Simulation summary

We ran r²SCAN on AgF6MgY (P42nm) and found that its electron density of states mass is 0.61 m_e, its effective density of conduction states at 300 K is 1.2e+19 per cm³, its distance to the next conduction band is 1.11 eV, its hole mass is 5.0 m_e, its hole density of states mass is 22 m_e and its effective density of valence states at 300 K is 2.6e+21 per cm³.

We ran r2SCAN+U on MgMnO10Si4 (P4/ncc) and found that its electron density of states mass is 0.64 m_e, its effective density of conduction states at 300 K is 1.3e+19 per cm³, its distance to the next conduction band of its spin is 0.40 eV, its hole density of states mass is 20 m_e, its effective density of valence states at 300 K is 2.3e+21 per cm³ and its distance to the next valence band of its spin is 0.00 eV.

We ran r2SCAN+U on CrMnNbO6 (P42nm) and found that its electron density of states mass is 1.8 m_e, its effective density of conduction states at 300 K is 5.9e+19 per cm³, its distance to the next conduction band of its spin is 0.00 eV, its hole mass is 6.2 m_e, its hole density of states mass is 12 m_e and its effective density of valence states at 300 K is 1.1e+21 per cm³.

When LaNiNpO6 (P-31c) is calculated with r2SCAN+U, the electron density of states mass is 43 m_e, the effective density of conduction states at 300 K is 7.1e+21 per cm³, the distance to the next conduction band of its spin is 0.01 eV, the hole mass is 8.0 m_e, the hole density of states mass is 13 m_e and the effective density of valence states at 300 K is 1.2e+21 per cm³.

We ran r2SCAN+rVV10 on Tl2ThSnS4 (P2/m) and found that its electron density of states mass is 0.44 m_e, its effective density of conduction states at 300 K is 7.3e+18 per cm³, its distance to the next conduction band is 0.11 eV, its hole mass is 0.35 m_e, its hole density of states mass is 0.45 m_e and its effective density of valence states at 300 K is 7.7e+18 per cm³.

When C14H8N6O4Pb (P21212) is calculated with r2SCAN+rVV10, the electron density of states mass is 6.6 m_e, the effective density of conduction states at 300 K is 4.2e+20 per cm³, the distance to the next conduction band is 0.00 eV, the hole mass is 5.1 m_e, the hole density of states mass is 7.3 m_e and the effective density of valence states at 300 K is 4.9e+20 per cm³.

We ran r2SCAN+rVV10 on Br8H2OsTl (C2/m) and found that its electron density of states mass is 2.1 m_e, its effective density of conduction states at 300 K is 7.6e+19 per cm³, its distance to the next conduction band of its spin is 0.08 eV, its hole mass is 1.0 m_e, its hole density of states mass is 3.7 m_e and its effective density of valence states at 300 K is 1.8e+20 per cm³.

We ran r²SCAN on BiCuO2 (C2/m) and found that its electron density of states mass is 0.40 m_e, its effective density of conduction states at 300 K is 6.4e+18 per cm³, its distance to the next conduction band is 1.23 eV, its hole mass is 3.0 m_e, its hole density of states mass is 8.6 m_e and its effective density of valence states at 300 K is 6.4e+20 per cm³.

When CaO7Ta2Tl2 (C2/m) is calculated with r2SCAN+rVV10, the electron density of states mass is 1.1 m_e, the effective density of conduction states at 300 K is 3e+19 per cm³, the distance to the next conduction band is 0.13 eV, the hole mass is 1.2 m_e, the hole density of states mass is 2.1 m_e and the effective density of valence states at 300 K is 7.9e+19 per cm³.

We ran r2SCAN+rVV10 on AuI5Rb2 (I4mm) and found that its electron density of states mass is 0.63 m_e, its effective density of conduction states at 300 K is 1.3e+19 per cm³, its distance to the next conduction band is 2.55 eV, its hole mass is 0.26 m_e, its hole density of states mass is 1.5 m_e and its effective density of valence states at 300 K is 4.4e+19 per cm³.

When Br6CsNp (C2/c) is calculated with r2SCAN+rVV10, the electron density of states mass is 2.3 m_e, the effective density of conduction states at 300 K is 8.8e+19 per cm³, the distance to the next conduction band of its spin is 0.01 eV, the distance to the conduction bottom of the other spin is 0.97 eV, the hole mass is 9.8 m_e and the hole density of states mass is 4.7 m_e.

We ran r²SCAN on pentalithium aluminate (Pmmn) and found that its electron density of states mass is 0.59 m_e, its effective density of conduction states at 300 K is 1.1e+19 per cm³, its distance to the next conduction band is 0.91 eV, its hole mass is 5.2 m_e, its hole density of states mass is 11 m_e and its effective density of valence states at 300 K is 9.5e+20 per cm³.